r²SCAN+rVV10 predicts that Ce5Si3 [P63/mcm] has a conventional cell volume of 429.8 Å³ and a number of formula units Z of 2. PET-OMAD-S+D3(BJ) (machine-learned potential) gives Sn3TiS2Se6 [P-3m1] a conventional cell volume (12 atoms) of 264.3 Å³.